DFT results

| formula | space group | functional | remark | result |
|---|---|---|---|---|
| FeCu<sub>7</sub> | No. 225 | r²SCAN | not the ground state | volume of the conventional unit cell 372.1 Å³; number of formula units Z 4; volume per atom 11.63 Å³ |
| AsSbSeTe<sub>2</sub> | No. 160 | PBE+D3(BJ) | - | volume of the conventional unit cell (hexagonal axes, 15 atoms) 412.3 Å³ |